Calculated properties

Within r²SCAN+SOC, electron transport in cubic F₆Rb₂Ti [Fm3̄m] (remark: The electrons are so heavy that they may hop rather than move in bands, which the calculation assumes) is found to have a Seebeck coefficient at 300 K (doping 1e+18 per cm³) of -863 μV/K, a Seebeck coefficient at 300 K (doping 1e+19 per cm³) of -665 μV/K, a Seebeck coefficient at 300 K (doping 1e+20 per cm³) of -466 μV/K and a Seebeck coefficient at 300 K (doping 1e+21 per cm³) of -267 μV/K.

Within r²SCAN, monoclinic BiLuO₄ [C2/c] is found to have a mean on site force constant (Lu) of 209 N/m, a mean on site force constant (Bi) of 423 N/m and a mean on site force constant (O) of 184 N/m.

triclinic AlCuInLiS₃Te [P1] was studied in vdW-DF2, where its electron effective mass equals 0.21 m_e.

Within r²SCAN, monoclinic Ce₆HgRu₂ [C2/m] is found to have a states at the Fermi level of 1.58 per eV per atom.

Within r²SCAN+rVV10, Sc3SbTe3 [I4132] (at 300 K) is found to have a lattice thermal conductivity of 4.4 W/(m K), an isotopically pure lattice thermal conductivity of 4.7 W/(m K), a lattice thermal conductivity in 100 nm grains of 2.7 W/(m K), a lattice thermal diffusivity of 3.2 mm²/s, an isochoric heat capacity of 1.40 MJ/(m³ K) and a heat capacity weighted anharmonic linewidth percent of frequency of 1.1.

Within r²SCAN, tetragonal Hf₂Ir₂La(104) [I4/mmm] is found to have a surface energy of 1.6 J/m2.

Within r²SCAN+rVV10, trigonal Ge₂Sb₂Te₅(0001) grown on t-HfO₂(001), fit 2 is found to have a work of separation of 0.325 J/m², a shortest distance across of 3.25 Å and an interface dipole of -0.422 eV.

Within r²SCAN, cubic As₃BaNi₃ [Pm3̄n] is found to have a mean Bader basin volume (Ba) of 26.1 Å³, a mean Bader basin volume (Ni) of 14.8 Å³ and a mean Bader basin volume (As) of 22.3 Å³.

Within r²SCAN, tetragonal AuIn₅Rh₄ [P4/mmm] is found to have a shear modulus of 35.4 GPa, a Young's modulus of 98.4 GPa, a Poisson ratio of 0.39, a density of 11.5 g/cm³, a hydrostatic bulk modulus of 150 GPa and a universal anisotropy index of 1.1.

tetragonal Cu₂HgSe₄Si [I4̄2m] was studied in PBEsol+D3, where its formation energy equals -0.2 eV/atom.

tetragonal CeF₈NaRb₂ [I4̄m2] was studied in HSE, where its calculated band gap equals 0.4 eV.

Within r²SCAN+rVV10, monoclinic C₁₀H₁₄N₄O₂ [Cc] is found to have a formation energy of -0.2 eV/atom.